Q: What does r²SCAN give for orthorhombic Au2AgIn (space group Pmmn, #59)?
A: The volume of the unit cell (8 atoms) is 147.1 Å³.

Q: What does GGA-PBEsol give for hexagonal Mo2TiN (space group P63/mmc, #194)?
A: The cell volume V (Z = 2) is 106.9 Å³.

Q: What does GGA-PBEsol give for tetragonal Th2Al (space group I4/mcm, #140)?
A: The volume of the unit cell (12 atoms) is 324.5 Å³ and the volume per atom is 27.04 Å³.

Task: estimate the r2SCAN+rVV10 result for CdSnTe2 (space group I-42d).
Answer: unit cell volume (Z = 4) 543.7 Å³

Task: estimate the LDA result for tetragonal HfNi12Ga3 (space group P4/mmm, #123).
Answer: unit cell volume (Z = 1) 175.8 Å³ and volume per atom 10.99 Å³

Task: estimate the HISS result for W3Mo (space group Cmmm).
Answer: unit cell volume (8 atoms) 125.0 Å³

Task: estimate the r2SCAN+SOC result for HgTl2PbBr4 (space group C2/m).
Answer: volume of the unit cell (16 atoms) 546.7 Å³

Q: What does r²SCAN give for tetragonal americium oxychloride (AmOCl) (space group P4/nmm, #129)?
A: The unit cell volume is 109.5 Å³ and the number of formula units Z is 2.

Q: What does HSE give for orthorhombic Au2B (space group Pnnm, #58)?
A: The unit cell volume (6 atoms) is 92.70 Å³ and the volume per atom is 15.45 Å³.

Task: estimate the r²SCAN result for hexagonal TiTaSi2 (space group P-6m2, #187).
Answer: volume of the conventional unit cell (Z = 1) 61.48 Å³

Task: estimate the LDA+U result for tetragonal MoOS (space group P4/nmm, #129).
Answer: unit cell volume 81.53 Å³ and number of formula units Z 2

Q: What does r²SCAN give for monoclinic Ti3TaC (space group C2/m, #12)?
A: The volume of the unit cell (20 atoms) is 302.6 Å³.

Q: What does WC give for cubic sodium molybdate (Na2MoO4) (space group Fd-3m, #227)?
A: The cell volume (56 atoms) is 759.7 Å³ and the volume per atom is 13.57 Å³.

Q: What does r²SCAN give for orthorhombic Y5Al2 (space group Ibam, #72)?
A: The cell volume V is 787.4 Å³ and the number of atoms in the cell is 28.

Task: estimate the r²SCAN result for orthorhombic Cs2CuNbTe4 (space group Pbcm, #57).
Answer: unit cell volume (32 atoms) 1283 Å³

Task: estimate the r²SCAN result for Sc3InS6 (space group R3).
Answer: cell volume V (hexagonal axes) 644.0 Å³ and number of formula units Z 3

Q: What does GGA-PBE give for tetragonal KNi4Ga2 (space group I4/mcm, #140)?
A: The cell volume (28 atoms) is 430.9 Å³.

Q: What does r²SCAN give for orthorhombic Rh5AuZn6 (space group Immm, #71)?
A: The volume of the unit cell is 325.9 Å³, the number of atoms in the cell is 24 and the volume per atom is 13.58 Å³.

Task: estimate the r2SCAN+rVV10 result for orthorhombic RbHg2InSe4 (space group I222, #23).
Answer: cell volume (Z = 2) 498.2 Å³ and volume per atom 31.14 Å³

Task: estimate the SevenNet-l3i5 (machine-learned potential) result for tetragonal Hf4Pd5In (space group P4/mmm, #123).
Answer: cell volume (Z = 1) 186.3 Å³

Q: What does r2SCAN+D3(BJ) give for Hf2SnS5Se (space group Cm)?
A: The unit-cell volume is 417.4 Å³, the number of formula units Z is 2 and the volume per atom is 23.19 Å³.

Q: What does LDA give for rhombohedral ScAlN2 (space group R-3m, #166)?
A: The cell volume V (hexagonal axes) is 113.8 Å³ and the number of formula units Z is 3.

Q: What does SevenNet-l3i5 (machine-learned potential) give for orthorhombic lithium tantalate (LiTaO3) (space group Cmmm, #65)?
A: The volume of the conventional unit cell is 261.9 Å³ and the number of formula units Z is 4.

Q: What does PET-OMat-S (machine-learned potential) give for monoclinic Sr2Ni2Pd4Sn (space group C2, #5)?
A: The conventional cell volume (Z = 2) is 352.5 Å³.

Task: estimate the MACE-MPA-0 (machine-learned potential) result for rhombohedral Mn3CoO4 (space group R-3m, #166).
Answer: unit cell volume (hexagonal axes) 271.4 Å³ and number of formula units Z 3

Q: What does r²SCAN give for hexagonal titanium digermanide (TiGe2) (space group P6222, #180)?
A: The cell volume (9 atoms) is 142.0 Å³.

Task: estimate the r²SCAN result for hexagonal close-packed zinc.
Answer: unit cell volume 28.70 Å³, number of atoms in the cell 2 and volume per atom 14.35 Å³

Task: estimate the SevenNet-l3i5 (machine-learned potential) result for orthorhombic CaMgHgF6 (space group Imm2, #44).
Answer: cell volume (18 atoms) 237.8 Å³

Task: estimate the PBE+D3 result for In4Al2N3As3 (space group Pmm2).
Answer: cell volume V 235.6 Å³ and number of atoms in the cell 12

Q: What does GGA-PBEsol give for tetragonal CaCu4P2 (space group P42/mnm, #136)?
A: The conventional cell volume is 193.5 Å³ and the number of formula units Z is 2.

Task: estimate the PBE+U result for Eu2RuIrGe2 (space group Pmc21).
Answer: unit-cell volume 244.9 Å³, number of atoms in the cell 12 and volume per atom 20.41 Å³

Task: estimate the rev-vdW-DF2 result for monoclinic TeSe2 (space group C2, #5).
Answer: conventional cell volume (Z = 2) 165.3 Å³